{"compound": "Sr2InN", "space_group": "P21/m", "method": "r2SCAN+rVV10", "states at the Fermi level per eV per atom of its element (Sr 4d)": 0.096, "states at the Fermi level per eV per atom of its element (In 5s)": 0.085, "states at the Fermi level per eV per atom of its element (In 5p)": 0.64, "states at the Fermi level per eV per atom of its element (N 2p)": 0.070}
{"compound": "Cr2Fe3Ge2", "space_group": "R3m", "method": "DFT (r2SCAN)", "states at the Fermi level per eV per atom of its element (Cr 3d)": 0.35, "states at the Fermi level per eV per atom of its element (Fe 3d)": 0.37, "states at the Fermi level per eV per atom of its element (Ge 4s)": 0.025, "states at the Fermi level per eV per atom of its element (Ge 4p)": 0.090}
{"compound": "Ba6SrCa8", "space_group": "R-3", "method": "DFT (r2SCAN)", "states at the Fermi level per eV per atom of its element (Ba 5d)": 0.77, "states at the Fermi level per eV per atom of its element (Sr 4d)": 0.49, "states at the Fermi level per eV per atom of its element (Ca 3d)": 0.36}
{"compound": "Ba2Au6AlGe", "space_group": "Immm", "method": "DFT (r2SCAN)", "states at the Fermi level per eV per atom of its element (Ba 5d)": 0.42, "states at the Fermi level per eV per atom of its element (Au 5d)": 0.050, "states at the Fermi level per eV per atom of its element (Al 3p)": 0.35, "states at the Fermi level per eV per atom of its element (Ge 4s)": 0.069, "states at the Fermi level per eV per atom of its element (Ge 4p)": 0.38}